Calculated properties

| Formula | Symmetry | Functional | Result |
|---|---|---|---|
| SnPbO₂Se | P4/mmm | GGA-PBE | unit cell volume (5 atoms) 94.27 Å³ |
| corundum-type In₂S₃ | - | GGA-PBE | unit cell volume (hexagonal axes) 688.4 Å³; number of formula units Z 6 |
| BaB2Se6 | Cmce | r2SCAN+rVV10 | unit cell volume (Z = 4) 892.8 Å³ |
| HgPb₃STe₃ | R3m | PBE0 | unit cell volume (hexagonal axes, Z = 3) 738.9 Å³ |